orthorhombic Rb5OIBr2 (Immm) by r2SCAN+rVV10 => m_e* 0.39 m_0
Tl(0001) on LiGaO2(010) (β-NaFeO2 structure) by r2SCAN+rVV10 with HSE06 band edges => Schottky barrier Φ_n 1.55 eV
orthorhombic K2ZnGe2O6 (C2221) by DFT-r2SCAN => magnetic moment per atom 0.00 μB/atom
rhombohedral Cs3TlF4 (R3m), +2% biaxial strain in the (0001) plane, other dimensions held by DFT-HSE06 => lowest q = 0 optical phonon frequency ν_opt (minus sign if imaginary) 37.35 cm-1
monoclinic Cs3LiCu2Br8 (C2/m) by r2SCAN+U+rVV10 => V_zz at the Li nucleus 0.013 ×10²¹ V/m², (V_xx − V_yy)/V_zz at the Li site 0.95, magnitude of e²qQ/h at the Li site 0.013 MHz, max. NQR freq. (Li) 0.007 MHz, V_zz at the Cu nucleus -14.0 ×10²¹ V/m², (V_xx − V_yy)/V_zz at the Cu site 0.76
BaPdPtZn (R3m) by DFT-r2SCAN => mean atoms-in-molecules (AIM) charge on Ba 1.28 e, mean atoms-in-molecules (AIM) charge on Pd -0.56 e, mean atoms-in-molecules (AIM) charge on Pt -1.02 e, mean atoms-in-molecules (AIM) charge on Zn 0.30 e
tetragonal VAuAl (P4/nmm) by DFT-r2SCAN => electron occupation of the 3d subshell per vanadium atom 4.0, occupied V 3d band center relative to the Fermi level -1.42 eV, electron occupation of the 5d subshell per gold atom 9.6, occupied Au 5d band center relative to the Fermi level -5.26 eV, electron occupation of the 3p subshell per aluminum atom 2.4, occupied Al 3p band center relative to the Fermi level -3.83 eV
Ba2CrSbO6 (Fm-3m) by N12 => lowest q = 0 optical phonon frequency ν_opt (minus sign if imaginary) 108.2 cm-1
PbMg3(CO3)4 (R32) by DFT-r2SCAN => cell volume per atom 10.6 Å³/atom
monoclinic Na3NdSc2Te6 (C2/m), F substituting for Te, site 8j at 0.25 0.18 0.27 by DFT-HSE06 (remark: 4f levels left out) => trap level E_t − E_v (0/+) 1.49 eV, trap depth E_c − E_t (0/+) 0.03 eV
orthorhombic Y3Pt2Ag (Cmmm) by DFT-r2SCAN => density of states at the Fermi energy 0.60 per eV per atom
rhombohedral Rb4LaCe3S8 (R-3m), at 300 K by r2SCAN+rVV10 => lattice thermal conductivity 3.6 W/(m·K), monoisotopic lattice thermal conductivity 3.6 W/(m·K), lattice thermal conductivity of a polycrystal with 100 nm grains 2.6 W/(m·K), lattice contribution to the thermal diffusivity 2.7 mm²/s, constant-volume volumetric heat capacity ρc_v 1.32 MJ/(m³ K), heat-capacity-weighted phonon–phonon linewidth in per cent of frequency 1.9
FeRh8 (I4/mmm) by DFT-r2SCAN => single-crystal elastic constant C11 474 GPa, single-crystal elastic constant C12 120 GPa, single-crystal elastic constant C13 195 GPa, single-crystal elastic constant C33 396 GPa, single-crystal elastic constant C44 177 GPa, single-crystal elastic constant C66 99.3 GPa
trigonal BiTeI (P3m1) by r2SCAN with spin–orbit coupling (remark: The undoped crystal's own electrons and holes change the coefficient by 10 μV/K or more up to 10¹⁹ per cm³ at 600 K and up to 10¹⁹ at 900 K, and the second set's often at heavier doping and lower temperature too. Those values, of which some even have their sign reversed, hang on the gap, and on giving electrons and holes the same relaxation time. r2SCAN usually makes a gap too narrow. HSE06 gives these bands a gap of 0.44 eV) => Seebeck coefficient along a at zero doping and T = 300 K -155 μV K⁻¹, Seebeck coefficient along a at zero doping and T = 600 K -112 μV K⁻¹, Seebeck coefficient along a at zero doping and T = 900 K -95 μV K⁻¹, c-axis Seebeck coefficient α_c (undoped, T = 300 K) 183 μV K⁻¹, c-axis Seebeck coefficient α_c (undoped, T = 600 K) 185 μV K⁻¹, c-axis Seebeck coefficient α_c (undoped, T = 900 K) 217 μV K⁻¹
NaCoH2BP2O9 (P21/c) by r2SCAN+U => single-crystal elastic constant C11 147 GPa, single-crystal elastic constant C12 31.3 GPa, single-crystal elastic constant C13 53.4 GPa, single-crystal elastic constant C22 83.8 GPa, single-crystal elastic constant C23 41.7 GPa, single-crystal elastic constant C33 112 GPa
monoclinic Ag3Sb2F18 (P21/c) by r2SCAN+rVV10 shifted to the HSE06 gap => calculated absorption onset energy minus bandgap 0.01 eV, threshold energy for direct absorption of 10 per micrometer 2.47 eV, direct absorption coefficient at 589 nm 0.00 per μm, limiting efficiency of a 0.5-micrometre-thick solar cell based on the direct absorption spectrum 10.3 %